At the SCAN level, TaZrInAl [P4mm] shows a unit cell volume (Z = 1) of 75.56 Å³.

At the DFT (LDA) level, gray tin (Sn) shows a volume of the unit cell (8 atoms) of 263.7 Å³ and a volume per atom of 32.97 Å³.

At the HISS+SOC level, SrCaMg2 [C2/m] shows a conventional cell volume of 279.2 Å³, a number of formula units Z of 2 and a volume per atom of 34.90 Å³.

At the EAM (force field) level, Cu3Pt2CoFe2 [Pmm2] shows a volume of the unit cell (8 atoms) of 96.15 Å³.

According to GFN1-xTB (tight binding), HfGeSi4N8 [Pm] has a volume of the unit cell of 170.6 Å³ and a number of atoms in the cell of 14.

According to DFT (PBEsol), GaIn4PSb4 [Imm2] has a cell volume of 626.2 Å³ and a number of formula units Z of 2.

At the TPSSh level, Al4NP2As [Pm] shows a cell volume V of 143.9 Å³ and a number of formula units Z of 1.

At the r2SCAN+rVV10 level, MoTa2Se2Te4 [P3m1] shows a cell volume V (Z = 1) of 232.7 Å³ and a volume per atom of 25.86 Å³.

At the PET-OMat-S (machine-learned potential) level, cubic Laves phase W2Hf shows a unit cell volume of 441.8 Å³ and a number of formula units Z of 8.

At the r2SCAN+D3(BJ)-ATM level, HgCdS2 [R3m] shows a unit-cell volume (hexagonal axes) of 609.8 Å³ and a number of formula units Z of 6.

According to PET-OMat-S (machine-learned potential), NbHfPb2O6 [P4/mmm] has a volume of the conventional unit cell (Z = 1) of 141.2 Å³.

At the r2SCAN+U+rVV10 level, Fe2O(SO4)2·8H2O [P-1] shows a cell volume V (Z = 1) of 360.8 Å³ and a volume per atom of 9.750 Å³.

At the SG4 level, InCsSe2 [I-4m2] shows a unit cell volume of 257.1 Å³, a number of atoms in the cell of 8 and a volume per atom of 32.14 Å³.

According to PET-OMat-S (machine-learned potential), Zn2Mg2RbAs3 [P-4m2] has a unit cell volume of 198.3 Å³, a number of atoms in the cell of 8 and a volume per atom of 24.79 Å³.

According to PET-MAD-S 1.6 (machine-learned potential), HfAgKF6 [P312] has a unit cell volume of 165.0 Å³ and a number of formula units Z of 1.

At the MS2 level, Ta3Ir [Pm-3n] shows a volume of the conventional unit cell of 133.4 Å³ and a number of atoms in the cell of 8.

At the r2SCAN+D3(BJ)-ATM level, AlInBP3 [Pmn21] shows a volume of the unit cell (Z = 2) of 222.3 Å³.

According to DFT (PBE), GaInAsSb [Pmm2] has a conventional cell volume (4 atoms) of 120.5 Å³.

At the DFT (r2SCAN) level, GaScS2 [R-3m] shows a volume of the unit cell (hexagonal axes) of 252.0 Å³, a number of atoms in the cell of 12 and a volume per atom of 21.00 Å³.

According to BLYP, cotunnite-type SrH2 has a volume of the conventional unit cell (Z = 4) of 185.6 Å³.

According to revPBE, WGeSi [I4mm] has a cell volume (Z = 2) of 88.23 Å³ and a volume per atom of 14.71 Å³.

At the PET-MAD-S 1.6 (machine-learned potential) level, Al3Ga3Au2Ir2 [Pm] shows a volume of the conventional unit cell of 165.2 Å³ and a number of formula units Z of 1.

At the DFT (LDA) level, Zr2WAg [P4/mmm] shows a conventional cell volume of 73.93 Å³ and a number of atoms in the cell of 4.

At the DFT (LDA) level, Hf2PbSrO6 [Cm] shows a unit cell volume of 291.4 Å³, a number of formula units Z of 2 and a volume per atom of 14.57 Å³.